Calculated properties

r²SCAN run on Sc3FeGa3Sn2 [P-62m] finished: electric field gradient (EFG) Vzz at gallium nuclei = -10.1 ×10²¹ V/m², asymmetry parameter of the electric field gradient at Ga = 0.19, absolute value of eQV_zz/h at the gallium nucleus = 41.8 MHz, highest-frequency Ga NQR line = 21.0 MHz, electric field gradient (EFG) Vzz at tin nuclei = -11.4 ×10²¹ V/m², asymmetry parameter of the electric field gradient at Sn = 0.00
r2SCAN+U run on Cs8Mo3O12(AsO4) [P21] finished: heat of formation = -2.07 eV/atom
r²SCAN run on ZnRh₄Hf₂Mg (0001) [#166], half a plane of Mg termination above Rh finished: direction-averaged surface stress (tensile positive) = 1.6 N/m
r2SCAN+rVV10 run on CrFeRbTe₃ [#11] finished: Fermi-level density of states = 0.19 per eV per atom
r2SCAN+rVV10 run on PO₂F [#4] finished: average volume per atom = 12.3 A^3/atom
revTPSS run on gamma-InSe (remark: it relaxed far from the starting structure) finished: cell length a = 4.012 Å, c-axis length = 31.186 Å; vs expt.: a = 4.002, c = 24.961 Å (γ, single crystal)
r2SCAN with spin–orbit coupling run on NbNaSe₂ [#194] (remark: The undoped crystal's own electrons and holes change the coefficient by 10 μV/K or more up to 10¹⁸ per cm³ at 600 K and up to 10¹⁹ at 900 K, and the second set's often at heavier doping and lower temperature too. Those values hang on the gap, and on giving electrons and holes the same relaxation time. r2SCAN usually makes a gap too narrow. HSE06 gives these bands a gap of 0.97 eV) finished: Seebeck tensor component Saa at 600 K without doping = -39 uV/K, Seebeck tensor component Saa at 900 K without doping = 5 uV/K
HSE run on BaZrO3 [I4/mcm], +6.75% shear strain between [100] and [001] finished: strong-absorption edge at α = 10 × 10⁴ cm⁻¹ = 5.366 eV, 589 nm reflectivity = 13.34 %, optical constant n at 589 nm = 2.151, 589 nm extinction coefficient = 0.000, optical constant n at 193 nm = 2.787, 193 nm extinction coefficient = 0.602